Computed values

ordered Hg0.5Zn0.5Te (No. 31)
functional: r2SCAN + SOC
remark: The undoped crystal's own electrons and holes change the coefficient by 10 μV/K or more up to 10¹⁸ per cm³ at 600 K and up to 10¹⁹ at 900 K, and the second set's often at heavier doping and lower temperature too. Those values, of which some even have their sign reversed, hang on the gap, and on giving electrons and holes the same relaxation time. r2SCAN usually makes a gap too narrow. HSE06 gives these bands a gap of 0.69 eV
undoped conductivity over relaxation time (600 K): 0.11 ×10¹⁸ per Ω m s
undoped conductivity over relaxation time (900 K): 0.51 ×10¹⁸ per Ω m s

costibite (cobalt antimony sulfide)
functional: HSE06 + SOC
undoped conductivity over relaxation time (a, 300 K): 3.1e-05 ×10¹⁸ per Ω m s
undoped conductivity over relaxation time (a, 600 K): 0.030 ×10¹⁸ per Ω m s
undoped conductivity over relaxation time (a, 900 K): 0.42 ×10¹⁸ per Ω m s
undoped conductivity over relaxation time (b, 300 K): 1.8e-05 ×10¹⁸ per Ω m s
undoped conductivity over relaxation time (b, 600 K): 0.016 ×10¹⁸ per Ω m s
undoped conductivity over relaxation time (b, 900 K): 0.20 ×10¹⁸ per Ω m s

LiBeAs (No. 129)
functional: r2SCAN + SOC
undoped conductivity over relaxation time (900 K): 0.0023 ×10¹⁸ per Ω m s

Cu2ZrSe3 (No. 12)
functional: r2SCAN + SOC
remark: The undoped crystal's own electrons and holes change the coefficient by 10 μV/K or more up to 10¹⁸ per cm³ at 600 K and up to 10¹⁹ at 900 K, and the second set's often at heavier doping and lower temperature too. Those values, of which some even have their sign reversed, hang on the gap, and on giving electrons and holes the same relaxation time. r2SCAN usually makes a gap too narrow
undoped conductivity over relaxation time (best conducting, 300 K): 0.00015 ×10¹⁸ per Ω m s
undoped conductivity over relaxation time (best conducting, 600 K): 0.071 ×10¹⁸ per Ω m s
undoped conductivity over relaxation time (best conducting, 900 K): 0.76 ×10¹⁸ per Ω m s
undoped conductivity over relaxation time (second, 300 K): 4.2e-05 ×10¹⁸ per Ω m s
undoped conductivity over relaxation time (second, 600 K): 0.021 ×10¹⁸ per Ω m s
undoped conductivity over relaxation time (second, 900 K): 0.21 ×10¹⁸ per Ω m s

In2SiS3 (No. 2)
functional: r2SCAN + SOC
undoped conductivity over relaxation time (best conducting, 900 K): 0.0014 ×10¹⁸ per Ω m s
undoped conductivity over relaxation time (second, 900 K): 0.0012 ×10¹⁸ per Ω m s
undoped conductivity over relaxation time (third, 900 K): 0.00049 ×10¹⁸ per Ω m s

AuAsSe (No. 29)
functional: r2SCAN + SOC
remark: The undoped crystal's own electrons and holes change the coefficient by 10 μV/K or more up to 10¹⁹ per cm³ at 600 K and up to 10¹⁹ at 900 K, and the second set's often at heavier doping and lower temperature too. Those values, of which some even have their sign reversed, hang on the gap, and on giving electrons and holes the same relaxation time. r2SCAN usually makes a gap too narrow. HSE06 gives these bands a gap of 0.71 eV
undoped conductivity over relaxation time (a, 300 K): 0.00057 ×10¹⁸ per Ω m s
undoped conductivity over relaxation time (a, 600 K): 0.12 ×10¹⁸ per Ω m s
undoped conductivity over relaxation time (a, 900 K): 0.90 ×10¹⁸ per Ω m s
undoped conductivity over relaxation time (b, 300 K): 0.00034 ×10¹⁸ per Ω m s
undoped conductivity over relaxation time (b, 600 K): 0.080 ×10¹⁸ per Ω m s
undoped conductivity over relaxation time (b, 900 K): 0.64 ×10¹⁸ per Ω m s

AgGaSeS (I212121)
functional: r2SCAN + SOC
remark: The undoped crystal's own electrons and holes change the coefficient by 10 μV/K or more up to 10¹⁸ per cm³ at 900 K, and the second set's often at heavier doping and lower temperature too. Those values hang on the gap, and on giving electrons and holes the same relaxation time. r2SCAN usually makes a gap too narrow. HSE06 gives these bands a gap of 1.83 eV
undoped conductivity over relaxation time (900 K): 0.0040 ×10¹⁸ per Ω m s

Sr2ZnSbN (P21/m)
functional: r2SCAN + SOC
remark: The undoped crystal's own electrons and holes change the coefficient by 10 μV/K or more up to 10¹⁹ per cm³ at 900 K, and the second set's often at heavier doping and lower temperature too. Those values hang on the gap, and on giving electrons and holes the same relaxation time. r2SCAN usually makes a gap too narrow. HSE06 gives these bands a gap of 1.00 eV
undoped conductivity over relaxation time (best conducting, 600 K): 0.035 ×10¹⁸ per Ω m s
undoped conductivity over relaxation time (best conducting, 900 K): 0.56 ×10¹⁸ per Ω m s
undoped conductivity over relaxation time (second, 600 K): 0.0066 ×10¹⁸ per Ω m s
undoped conductivity over relaxation time (second, 900 K): 0.096 ×10¹⁸ per Ω m s
undoped conductivity over relaxation time (third, 600 K): 0.0042 ×10¹⁸ per Ω m s
undoped conductivity over relaxation time (third, 900 K): 0.058 ×10¹⁸ per Ω m s

ordered CdTe0.75Se0.25 (No. 160)
functional: r2SCAN + SOC
remark: The undoped crystal's own electrons and holes change the coefficient by 10 μV/K or more up to 10¹⁹ per cm³ at 900 K, and the second set's often at heavier doping and lower temperature too. Those values hang on the gap, and on giving electrons and holes the same relaxation time. r2SCAN usually makes a gap too narrow. HSE06 gives these bands a gap of 0.91 eV
undoped conductivity over relaxation time (a, 300 K): 1.7e-05 ×10¹⁸ per Ω m s
undoped conductivity over relaxation time (a, 600 K): 0.011 ×10¹⁸ per Ω m s
undoped conductivity over relaxation time (a, 900 K): 0.12 ×10¹⁸ per Ω m s
undoped conductivity over relaxation time (c, 300 K): 1.3e-05 ×10¹⁸ per Ω m s
undoped conductivity over relaxation time (c, 600 K): 0.0087 ×10¹⁸ per Ω m s
undoped conductivity over relaxation time (c, 900 K): 0.096 ×10¹⁸ per Ω m s

Y3InC (No. 221)
functional: r2SCAN + SOC
remark: The undoped crystal's own electrons and holes change the coefficient by 10 μV/K or more up to 10²⁰ per cm³ at 300 K, up to 10²⁰ at 600 K and up to 10²¹ at 900 K, and the second set's often at heavier doping and lower temperature too. Those values, of which some even have their sign reversed, hang on the overlap, and on giving electrons and holes the same relaxation time. r2SCAN can close a real gap. HSE06 gives these bands no gap
undoped conductivity over relaxation time (300 K): 9.3 ×10¹⁸ per Ω m s
undoped conductivity over relaxation time (600 K): 12 ×10¹⁸ per Ω m s
undoped conductivity over relaxation time (900 K): 17 ×10¹⁸ per Ω m s

Ba2Zn2P2O (No. 12)
functional: HSE06 + SOC
undoped conductivity over relaxation time (best conducting, 900 K): 0.00068 ×10¹⁸ per Ω m s
undoped conductivity over relaxation time (second, 900 K): 0.00018 ×10¹⁸ per Ω m s
undoped conductivity over relaxation time (third, 900 K): 0.00013 ×10¹⁸ per Ω m s

YGaI (P-3m1)
functional: r2SCAN + SOC
remark: The undoped crystal's own electrons and holes change the coefficient by 10 μV/K or more up to 10²¹ per cm³ at 300 K, up to 10²¹ at 600 K and up to 10²¹ at 900 K, and the second set's often at heavier doping and lower temperature too. Those values, of which some even have their sign reversed, hang on the overlap, and on giving electrons and holes the same relaxation time. r2SCAN can close a real gap. HSE06 gives these bands no gap
undoped conductivity over relaxation time (300 K): 32 ×10¹⁸ per Ω m s
undoped conductivity over relaxation time (600 K): 35 ×10¹⁸ per Ω m s
undoped conductivity over relaxation time (900 K): 38 ×10¹⁸ per Ω m s

SrAg2Se2 (No. 164)
functional: HSE06 + SOC
undoped conductivity over relaxation time (a, 900 K): 0.00077 ×10¹⁸ per Ω m s
undoped conductivity over relaxation time (c, 900 K): 0.00086 ×10¹⁸ per Ω m s

Ag2CdSiTe3S (No. 8)
functional: r2SCAN + SOC
remark: The undoped crystal's own electrons and holes change the coefficient by 10 μV/K or more up to 10¹⁹ per cm³ at 900 K, and the second set's often at heavier doping and lower temperature too. Those values hang on the gap, and on giving electrons and holes the same relaxation time. r2SCAN usually makes a gap too narrow. HSE06 gives these bands a gap of 1.13 eV
undoped conductivity over relaxation time (best conducting, 600 K): 0.0054 ×10¹⁸ per Ω m s
undoped conductivity over relaxation time (best conducting, 900 K): 0.10 ×10¹⁸ per Ω m s
undoped conductivity over relaxation time (second, 600 K): 0.0040 ×10¹⁸ per Ω m s
undoped conductivity over relaxation time (second, 900 K): 0.071 ×10¹⁸ per Ω m s
undoped conductivity over relaxation time (third, 600 K): 0.0033 ×10¹⁸ per Ω m s
undoped conductivity over relaxation time (third, 900 K): 0.061 ×10¹⁸ per Ω m s

rocksalt indium nitride (No. 225)
functional: r2SCAN + SOC
remark: The undoped crystal's own electrons and holes change the coefficient by 10 μV/K or more up to 10¹⁹ per cm³ at 600 K and up to 10²⁰ at 900 K, and the second set's often at heavier doping and lower temperature too. Those values, of which some even have their sign reversed, hang on the gap, and on giving electrons and holes the same relaxation time. r2SCAN usually makes a gap too narrow. HSE06 gives these bands a gap of 0.96 eV
undoped conductivity over relaxation time (300 K): 0.0024 ×10¹⁸ per Ω m s
undoped conductivity over relaxation time (600 K): 0.31 ×10¹⁸ per Ω m s
undoped conductivity over relaxation time (900 K): 1.7 ×10¹⁸ per Ω m s

AgPdRhO4 (No. 74)
functional: r2SCAN + SOC
remark: The undoped crystal's own electrons and holes change the coefficient by 10 μV/K or more up to 10¹⁸ per cm³ at 300 K, up to 10²⁰ at 600 K and up to 10²¹ at 900 K, and the second set's often at heavier doping and lower temperature too. Those values, of which some even have their sign reversed, hang on the gap, and on giving electrons and holes the same relaxation time. r2SCAN usually makes a gap too narrow. HSE06 gives these bands a gap of 1.21 eV
undoped conductivity over relaxation time (c, 300 K): 0.023 ×10¹⁸ per Ω m s
undoped conductivity over relaxation time (c, 600 K): 0.70 ×10¹⁸ per Ω m s
undoped conductivity over relaxation time (c, 900 K): 2.6 ×10¹⁸ per Ω m s

ZrPtGe (No. 62)
functional: r2SCAN + SOC
remark: The undoped crystal's own electrons and holes change the coefficient by 10 μV/K or more up to 10²⁰ per cm³ at 300 K, up to 10²¹ at 600 K and up to 10²¹ at 900 K, and the second set's often at heavier doping and lower temperature too. Those values, of which some even have their sign reversed, hang on the overlap, and on giving electrons and holes the same relaxation time. HSE06 gives these bands no gap
undoped conductivity over relaxation time (300 K): 15 ×10¹⁸ per Ω m s
undoped conductivity over relaxation time (600 K): 20 ×10¹⁸ per Ω m s
undoped conductivity over relaxation time (900 K): 26 ×10¹⁸ per Ω m s

Al2CS (No. 115)
functional: HSE06 + SOC
undoped conductivity over relaxation time (600 K): 3.5e-05 ×10¹⁸ per Ω m s
undoped conductivity over relaxation time (900 K): 0.0037 ×10¹⁸ per Ω m s

α-sodium disulfide
functional: HSE06 + SOC
undoped conductivity over relaxation time (a, 900 K): 1.8e-05 ×10¹⁸ per Ω m s
undoped conductivity over relaxation time (c, 900 K): 0.00027 ×10¹⁸ per Ω m s

Ga2TeSe2 (No. 9)
functional: r2SCAN + SOC
undoped conductivity over relaxation time (best conducting, 900 K): 0.00048 ×10¹⁸ per Ω m s
undoped conductivity over relaxation time (second, 900 K): 0.00030 ×10¹⁸ per Ω m s
undoped conductivity over relaxation time (third, 900 K): 0.00030 ×10¹⁸ per Ω m s

hexagonal Pd2Ge (P-62m)
functional: HSE06 + SOC
undoped conductivity over relaxation time (a, 300 K): 470 ×10¹⁸ per Ω m s
undoped conductivity over relaxation time (a, 600 K): 480 ×10¹⁸ per Ω m s
undoped conductivity over relaxation time (a, 900 K): 480 ×10¹⁸ per Ω m s
undoped conductivity over relaxation time (c, 300 K): 690 ×10¹⁸ per Ω m s
undoped conductivity over relaxation time (c, 600 K): 690 ×10¹⁸ per Ω m s
undoped conductivity over relaxation time (c, 900 K): 690 ×10¹⁸ per Ω m s

Bi2Sn3Se6 (No. 166)
functional: r2SCAN + SOC
remark: The undoped crystal's own electrons and holes change the coefficient by 10 μV/K or more up to 10¹⁹ per cm³ at 300 K, up to 10²⁰ at 600 K and up to 10²⁰ at 900 K, and the second set's often at heavier doping and lower temperature too. Those values hang on the overlap, and on giving electrons and holes the same relaxation time. r2SCAN can close a real gap. HSE06 gives these bands a gap of 0.06 eV
undoped conductivity over relaxation time (300 K): 2.4 ×10¹⁸ per Ω m s
undoped conductivity over relaxation time (600 K): 5.9 ×10¹⁸ per Ω m s
undoped conductivity over relaxation time (900 K): 9.3 ×10¹⁸ per Ω m s

As2Te2S (No. 2)
functional: r2SCAN + SOC
remark: The undoped crystal's own electrons and holes change the coefficient by 10 μV/K or more up to 10¹⁹ per cm³ at 600 K and up to 10²⁰ at 900 K, and the second set's often at heavier doping and lower temperature too. Those values, of which some even have their sign reversed, hang on the gap, and on giving electrons and holes the same relaxation time. r2SCAN usually makes a gap too narrow. HSE06 gives these bands a gap of 0.74 eV
undoped conductivity over relaxation time (third, 300 K): 0.00019 ×10¹⁸ per Ω m s
undoped conductivity over relaxation time (third, 600 K): 0.031 ×10¹⁸ per Ω m s
undoped conductivity over relaxation time (third, 900 K): 0.20 ×10¹⁸ per Ω m s

ordered AgIn0.5Ga0.5Se2 (No. 82)
functional: r2SCAN + SOC
remark: The undoped crystal's own electrons and holes change the coefficient by 10 μV/K or more up to 10¹⁸ per cm³ at 600 K and up to 10¹⁹ at 900 K, and the second set's often at heavier doping and lower temperature too. Those values, of which some even have their sign reversed, hang on the gap, and on giving electrons and holes the same relaxation time. r2SCAN usually makes a gap too narrow. HSE06 gives these bands a gap of 1.15 eV
undoped conductivity over relaxation time (600 K): 0.011 ×10¹⁸ per Ω m s
undoped conductivity over relaxation time (900 K): 0.15 ×10¹⁸ per Ω m s